Computed values

InGa₄AlSb₆ (Cm); r²SCAN; unit-cell volume (24 atoms) 719.8 Å³; volume per atom 29.99 Å³
BaAgLiSe₂ (Cmme); GGA-PBEsol; volume of the conventional unit cell 478.9 Å³; number of atoms in the cell 20; volume per atom 23.94 Å³
CaInI3 (Pnma); HSE06; conventional cell volume (20 atoms) 828.6 Å³
ordered Ba₀.₅Sr₀.₅ZnOS (Amm2); r2SCAN+D3(BJ); volume of the conventional unit cell 291.8 Å³; number of atoms in the cell 16; volume per atom 18.24 Å³
Fr₂NaScBr₂Cl₄ (I4/mmm); r²SCAN; conventional cell volume 631.2 Å³; number of formula units Z 2
CuPt-ordered In₀.₅Ga₀.₅Sb; GGA-PBEsol; unit-cell volume (hexagonal axes, 12 atoms) 379.3 Å³
NaScRu2O6 (I-42m); SevenNet-l3i5 (machine-learned potential); conventional cell volume (20 atoms) 226.3 Å³
Cu₄IBr₂Cl (I-42m); r²SCAN; unit cell volume 365.4 Å³; number of formula units Z 2; volume per atom 22.84 Å³
Cr₅B₃ (I4/mcm); GGA-PBE; unit cell volume 293.8 Å³; number of formula units Z 4
alpha-magnesium bismuthide (P-3m1); GGA-PBE; volume of the unit cell 145.6 Å³; number of atoms in the cell 5
Cs2HgBr (Cmcm); HSEsol; cell volume V 789.8 Å³; number of formula units Z 4
RhPt3 (Pmmm); AM05; cell volume (Z = 1) 58.25 Å³
Fe₉Co₂Pd (P4/mmm); r²SCAN; unit cell volume (12 atoms) 143.6 Å³
TaZrCrMo₃ (R3m); r²SCAN; unit cell volume (hexagonal axes, 18 atoms) 301.9 Å³; volume per atom 16.77 Å³
SmCo2Si2 (I4/mmm); GGA-PBEsol; volume of the conventional unit cell (10 atoms) 147.4 Å³
MoRu₅Si₄ (P4/mmm); GGA-PBEsol; unit-cell volume 127.0 Å³; number of atoms in the cell 10
In₅PS₄Cl₂ (Amm2); PET-MAD-S 1.6 (machine-learned potential); unit cell volume (Z = 2) 680.0 Å³
ZrPtSSe₃ (P3m1); rev-vdW-DF2; cell volume V (Z = 1) 138.4 Å³
ordered Hf₀.₅Zr₀.₅Re₂ (P6₃mc); GGA-PBEsol; unit cell volume (12 atoms) 203.5 Å³
PbSnZnSe3 (I4mm); HSEsol; unit cell volume 302.2 Å³; number of atoms in the cell 12
MgZnO₂ (I-42d); LDA; volume of the unit cell 184.7 Å³; number of formula units Z 4
SrCo₂Ge₂ (I4/mmm); r²SCAN; unit-cell volume 179.2 Å³; number of atoms in the cell 10
VMo₄Si₁₀ (I4/mmm); PET-OMAD-S (machine-learned potential); volume of the unit cell 393.8 Å³; number of atoms in the cell 30
LaYRuCu (F-43m); SevenNet-l3i5 (machine-learned potential); unit-cell volume 349.3 Å³; number of formula units Z 4
rhombohedral germanium telluride; GGA-PBEsol; unit cell volume (hexagonal axes, 6 atoms) 157.4 Å³
Co2NiPO7 (Cm); PBE+U; cell volume 249.0 Å³; number of formula units Z 2
scotlandite (lead sulfite); r²SCAN; cell volume 147.4 Å³; number of atoms in the cell 10
TaVO₄ (Cmmm); r²SCAN; unit-cell volume (12 atoms) 132.8 Å³; volume per atom 11.07 Å³
ZnAl2Te4 (I-4); HSE06; volume of the conventional unit cell (Z = 2) 435.3 Å³
In2GaPAs2 (Cm); SevenNet-l3i5 (machine-learned potential); unit-cell volume 318.7 Å³; number of atoms in the cell 12; volume per atom 26.56 Å³
AuRhIn₂ (P4/mmm); SevenNet-0 (machine-learned potential); unit-cell volume (Z = 1) 74.65 Å³
KCu₂Se₂ (I4/mmm); r²SCAN; volume of the conventional unit cell 214.3 Å³; number of formula units Z 2